crystal; space group; method; E_f [eV/atom]; measured
Pu2PaRb2Se6; #12; r2SCAN+rVV10; -1.77; -
layered α-AlLiO2; -; hybrid DFT (HSE06); -2.84; AlLiO2 (phase not stated): formation enthalpy = -1189.6 kJ/mol (298 K)